When the V_O defect in triclinic BaY2Si2O7F2 (P-1, No. 2) (2i site at (0.29, 0.55, 0.64), under the growth conditions most favorable for the defect) is calculated with r2SCAN with HSE06 band edges (remark: further charges may be stable), the defect formation energy at the valence band maximum (q = +2) is -5.56 eV, the defect formation energy at the valence band maximum (q = +1) is -1.75 eV, the defect formation energy at the valence band maximum (q = 0) is 1.45 eV and the defect formation energy at the valence band maximum (q = -1) is 7.58 eV.
We ran r2SCAN with HSE06 band edges on the O_As defect in monoclinic SrGa2As2 (P2/m, No. 10) (2n position, fractional coordinates 0.26, 0.5, 0.53, growth limit with the lowest E_form for this defect) (remark: further charges may be stable) and found that its defect formation energy at the valence band maximum (q = +1) is 1.95 eV, its defect formation energy at the valence band maximum (q = 0) is 2.13 eV, its defect formation energy at the valence band maximum (q = -1) is 2.54 eV and its defect formation energy at the valence band maximum (q = -3) is 3.49 eV.